Formula & Symmetry & Case & expt. & Method & Remark & Result \\
\hline
Ti2V4Si3C3 & C2/c & - & - & r2SCAN & - & energy above hull 56 meV/atom; cohesive energy 6.10 eV/atom; states at Fermi level 0.53 per eV per atom; unenhanced Sommerfeld coefficient 14.9 mJ/(mol K²); density 4.99 g/cm³ \\
La3Rh2InGa2 & Amm2 & - & - & PBEsol+DMFT & - & electronic heat capacity coefficient γ 14.192 mJ/(mol K²) \\
ζ-V$_{4}$C$_{3}$ & - & - & - & r2SCAN & - & energy above hull 60 meV/atom; cohesive energy 6.51 eV/atom; states at Fermi level 0.42 per eV per atom; unenhanced Sommerfeld coefficient 7.00 mJ/(mol K²); density 5.86 g/cm³ \\
Pd$_{5}$Te$_{2}$ & C2/m & - & - & r2SCAN & - & energy above hull 32 meV/atom; cohesive energy 3.85 eV/atom; states at Fermi level 0.53 per eV per atom; unenhanced Sommerfeld coefficient 8.68 mJ/(mol K²); density 10.67 g/cm³; formation energy with spin-orbit coupling -0.259 eV/atom \\
RhPt$_{2}$Se$_{6}$ & C2/m & - & - & r2SCAN+rVV10 & - & energy above hull 8 meV/atom; cohesive energy 4.27 eV/atom; states at Fermi level 0.20 per eV per atom; unenhanced Sommerfeld coefficient 4.23 mJ/(mol K²); density 8.87 g/cm³; formation energy with spin-orbit coupling -0.457 eV/atom \\
ZrCuCsSe$_{3}$ & Cmcm & - & - & r2SCAN, harmonic, at constant volume & - & harmonic heat capacity at 298 K by r2SCAN 144.6 J/(mol K) \\
CaCoNiSi2 & I-4m2 & - & - & PBEsol+DMFT & - & electronic heat capacity coefficient γ 11.585 mJ/(mol K²) \\
CaMg2TeO6 & R3 & - & - & r2SCAN & - & isochoric heat capacity (50 K) 16 J/(mol K); isochoric heat capacity (100 K) 61 J/(mol K); isochoric heat capacity (200 K) 140 J/(mol K); isochoric heat capacity (298 K) 184 J/(mol K); isochoric heat capacity (600 K) 229 J/(mol K); isochoric heat capacity (1000 K) 242 J/(mol K) \\
In$_{2}$Ba$_{10}$N$_{3}$ & C2/m & - & - & r2SCAN+rVV10 & - & energy above hull 38 meV/atom; cohesive energy 3.32 eV/atom; states at Fermi level 0.35 per eV per atom; unenhanced Sommerfeld coefficient 12.4 mJ/(mol K²); density 5.15 g/cm³ \\
GaAlP2 & Pmm2 & - & - & r2SCAN & - & lowest optical phonon at the zone centre (negative if imaginary) 85.55 cm⁻¹; mean linear thermal expansion coefficient at 300 K 3.962 10⁻⁶/K; mean Grüneisen parameter at 300 K 0.621; heat capacity at constant pressure at 300 K 84.40 J/(mol K); entropy at 298.15 K 92.52 J/(mol K) \\
ThCeNa$_{2}$Te$_{4}$ & P2/m & - & - & r2SCAN+rVV10 & - & energy above hull 26 meV/atom; cohesive energy 4.30 eV/atom; states at Fermi level 0.69 per eV per atom; unenhanced Sommerfeld coefficient 12.96 mJ/(mol K²); density 5.90 g/cm³; formation energy with spin-orbit coupling -1.417 eV/atom \\
normal spinel In$_{2}$MgO$_{4}$ & - & - & - & a learned potential, harmonic, at constant volume, without any electrons' part, on a structure that the potential relaxed and DFT didn't & - & harmonic heat capacity at 298 K by a learned potential 135.1 J/(mol K) \\
W2Ir3Co3 & P-6m2 & - & - & PBEsol+DMFT & - & electronic heat capacity coefficient γ 25.272 mJ/(mol K²) \\
Pt$_{3}$FeB$_{4}$ & Pmm2 & - & - & PBEsol+DMFT & - & electronic heat capacity coefficient γ 12.808 mJ/(mol K²) \\
Sn$_{2}$Ni$_{3}$CuSb & Cm & - & - & PBEsol+DMFT & - & electronic heat capacity coefficient γ 8.421 mJ/(mol K²) \\
Cr2Ru2N & R-3m & - & - & r2SCAN & - & energy above hull 170 meV/atom; cohesive energy 5.05 eV/atom; states at Fermi level 0.59 per eV per atom; unenhanced Sommerfeld coefficient 6.95 mJ/(mol K²); density 9.45 g/cm³ \\
Cu$_{5}$Sc$_{4}$Y & P4/mmm & - & - & r2SCAN & - & energy above hull 12 meV/atom; cohesive energy 4.22 eV/atom; states at Fermi level 0.58 per eV per atom; unenhanced Sommerfeld coefficient 13.7 mJ/(mol K²); density 5.52 g/cm³ \\
Cu$_{3}$Sb$_{2}$ & Ibam & - & - & r2SCAN & - & energy above hull 87 meV/atom; cohesive energy 3.27 eV/atom; states at Fermi level 0.40 per eV per atom; unenhanced Sommerfeld coefficient 4.75 mJ/(mol K²); density 8.06 g/cm³; formation energy with spin-orbit coupling 0.089 eV/atom \\
amorphous Fe-P-Co (23 at.% P and 17 at.% Co, balance Fe) & - & - & - & r2SCAN & a learned potential made the glass & vibrational entropy at 300 K 3.36 k_B per atom; zero-point energy 40.7 meV/atom \\
SnIn$_{2}$Se & I-42d & - & - & PET-OMAD-S (machine-learned potential) & - & lowest optical phonon at the zone centre (negative if imaginary) 31.53 cm⁻¹; mean linear thermal expansion coefficient at 300 K 7.130 10⁻⁶/K; mean Grüneisen parameter at 300 K 0.677; heat capacity at constant pressure at 300 K 97.24 J/(mol K); entropy at 298.15 K 184.08 J/(mol K) \\
Cr$_{5}$S$_{4}$ & I4/m & at the lattice parameters of V$_{5}$S$_{4}$ & - & PBEsol+DMFT & - & electronic heat capacity coefficient γ 111.15 mJ/(mol K²) \\
BaCo2GaAs & Cmme & 2 + 2 superlattice & - & PBEsol+DMFT & - & electronic heat capacity coefficient γ 10.100 mJ/(mol K²) \\
AlGaFe & Pmmm & - & - & r2SCAN & - & energy above hull 12 meV/atom; cohesive energy 3.87 eV/atom; states at Fermi level 0.09 per eV per atom; unenhanced Sommerfeld coefficient 0.60 mJ/(mol K²); density 5.46 g/cm³ \\
NbZr3 & Pmm2 & - & Nb0.25Zr0.75 (alloy, Im-3m): Sommerfeld coefficient 6.7 mJ/(mol K²) (polycrystal, arc-melted, annealed at 1000 C) & PBEsol+DMFT & - & electronic heat capacity coefficient γ 10.556 mJ/(mol K²) \\
amorphous Ge-Te-Si-Sb (31 at.% Te, 13 at.% Si and 9 at.% Sb, balance Ge) & - & - & - & r2SCAN+rVV10 & a learned potential made the glass & vibrational entropy at 300 K 4.73 k_B per atom; zero-point energy 28.8 meV/atom \\
ZnLa$_{7}$P$_{2}$ & Pmc2$_{1}$ & - & - & r2SCAN+rVV10 & - & energy above hull 30 meV/atom; cohesive energy 4.61 eV/atom; states at Fermi level 0.70 per eV per atom; unenhanced Sommerfeld coefficient 16.5 mJ/(mol K²); density 6.08 g/cm³ \\
ordered Hf$_{0.5}$Zr$_{0.5}$RuCo$_{4}$ & P-4m2 & - & - & PBEsol+DMFT & - & electronic heat capacity coefficient γ 80.64 mJ/(mol K²) \\
ZnAu$_{4}$Mg$_{2}$Ca & R-3m & - & - & r2SCAN & - & energy above hull 71 meV/atom; cohesive energy 3.14 eV/atom; states at Fermi level 0.29 per eV per atom; unenhanced Sommerfeld coefficient 5.36 mJ/(mol K²); density 10.16 g/cm³; formation energy with spin-orbit coupling -0.558 eV/atom \\
SnPd$_{4}$La$_{2}$P$_{3}$ & P-4m2 & - & - & r2SCAN & - & energy above hull 111 meV/atom; cohesive energy 4.75 eV/atom; states at Fermi level 0.40 per eV per atom; unenhanced Sommerfeld coefficient 9.4 mJ/(mol K²); density 7.95 g/cm³; formation energy with spin-orbit coupling -0.982 eV/atom \\
amorphous tin germanium indium zinc oxide (Sn$_{0.62}$Ge$_{0.16}$In$_{0.11}$Zn$_{0.11}$O$_{1.835}$) & - & - & - & r2SCAN+rVV10 & a learned potential made the glass & vibrational entropy at 300 K 2.39 k_B per atom; zero-point energy 69.0 meV/atom \\
V2GaC & P63/mmc & +1% biaxial strain in the (0001) plane & - & PBEsol+DMFT & - & electronic heat capacity coefficient γ 6.552 mJ/(mol K²) \\
Sr2Pd4Sn3Ge & P-4m2 & - & - & r2SCAN & - & energy above hull 30 meV/atom; cohesive energy 4.08 eV/atom; states at Fermi level 0.49 per eV per atom; unenhanced Sommerfeld coefficient 11.6 mJ/(mol K²); density 7.59 g/cm³; formation energy with spin-orbit coupling -0.709 eV/atom \\